DFT results

## NaAc₂Cu₃O₆ in C2/m, #12
r²SCAN+rVV10 results
net moment: 0.00 μB per atom

## CdNi₂TeO₆ in R3, #146
r²SCAN+U results
energy of formation: -1.30 eV per atom

## KCdCO₃F in P6̄m2, #187
GGA-PBE results
lowest optical phonon at the zone centre (negative if imaginary): -233.3 cm⁻¹
mean electronic relative permittivity: 2.778
long-wavelength refractive index (mean over directions): 1.667

## MgNb₂Ni₃P₃ in Pnma, #62
a learned potential, quasi-harmonic to first order, on a structure that the potential relaxed and DFT didn't results
thermal expansion along c at 300 K by a learned potential: 9.3 10⁻⁶/K

## Ni₂SnS₄ in Cmmm, #65
r2SCAN meta-GGA results
density: 4.92 g/cm³
energy above competing phases: 50 meV/atom
cohesive energy: 3.92 eV/atom

## cubic perovskite CsCaF₃
GGA-PBEsol results
lowest optical phonon at the zone centre (negative if imaginary): 87.43 cm⁻¹
mean lattice thermal conductivity at 300 K: 2.538 W/(m K)
mean lattice thermal conductivity at 300 K with a single isotope of each element: 2.550 W/(m K)

## Li₃NbO₄ in C2, #5
PBE0 results
net moment: 0.00 μB per atom

## NaO₃ in Imm2, #44
r2SCAN meta-GGA results
bulk modulus: 29 GPa

## LiBaCl3 in Imma
r2SCAN meta-GGA results
electronic permittivity: 3.07
lowest optical vibration at Γ: 19 cm⁻¹
highest vibration at Γ, with the longitudinal shift: 335 cm⁻¹
mean frequency of the polar vibrations: 71 cm⁻¹

## YInN₂ in P3m1, #156
DFT-LDA results
volume: 16.1 Å³ per atom

## Zr₃ScN₄ in Pm3̄m, #221
GGA-PBE results
energy of formation: -1.83 eV per atom

## ThGe in Cmcm, #63
r2SCAN meta-GGA results
energy of formation: -0.80 eV per atom

## BAs (dopant: Be, doping density: 10^19.3/cm³, growth: 900 °C at anion share 1)
r²SCAN results
log10 of the holes per cm³: 19.30
acceptor level: 0.0464 eV
log10 of the solubility per cm³: 19.52
supersaturation: -0.107 eV

## Li₂BaP₂ in I4/mmm, #139
r2SCAN meta-GGA results
density: 3.54 g/cm³
energy above competing phases: -22 meV/atom
cohesive energy: 3.39 eV/atom

## Li₂TiSnS₄ in Cm, #8
r2SCAN meta-GGA results
density: 2.84 g/cm³
energy above competing phases: 85 meV/atom
cohesive energy: 4.07 eV/atom

## LaHfSbO₆ in P6̄c2, #188
r2SCAN meta-GGA results
energy of formation: -2.94 eV per atom